Calculated properties

Calculations on Mg3AgAu2 in P-3m1 with r²SCAN yield an average volume per atom of 18 Å3/atom.
Calculations on a (021)-oriented Na2PdSe2 surface in Cmc21 with r2SCAN+rVV10 yield a surface formation energy of 0.5 J m-2.
Calculations on a Zr_La center in La3SbO3 in C2/m (site 4i at 0.13 0 0.9) with HSE yield a (0/+1) level relative to the valence band maximum of 0.69 eV, a (0/+1) level's depth below the conduction band minimum of 0.60 eV, a (-1/0) level relative to the valence band maximum of 0.93 eV, a (-1/0) level's depth below the conduction band minimum of 0.37 eV, a (-2/-1) level relative to the valence band maximum of 0.94 eV and a (-2/-1) level's depth below the conduction band minimum of 0.36 eV.
Calculations on PdBe16Sn8Ge7As32 in P2 with r²SCAN yield an average volume per atom of 21 Å3/atom.
Calculations on Mn2VO3(PO4) in Cm with r2SCAN+U and HSE06 yield a total (electronic + ionic) dielectric constant of 11.
With r²SCAN, we obtain for a small hole polaron in NaSn2(PO4)3 in R-3c a polaron binding energy of 0.67 eV, a level energy relative to the VBM (E − E_VBM) of 1.98 eV and a lattice deformation energy of 1.31 eV.
With r2SCAN+U, we obtain for SrCaMnRuO6 in P21 a worst-axis resistivity scaling figure of merit ρ0 × λ of 109 ×10⁻¹⁶ Ω m² and a degree of transport spin polarisation of 100 %.
Calculations on a Zn_Ga center in gallium diiodide in C2/m (1 in 8) with SevenNet-0 (machine-learned potential) (remark: doubtful: it includes the strain energy of another functional's geometry) yield a substitutional energy of 0.2 eV.